half-Heusler ErAuPb | r2SCAN meta-GGA | d_NN(Au–Pb): 2.92 angstrom | d_NN(Er–Au): 2.92 angstrom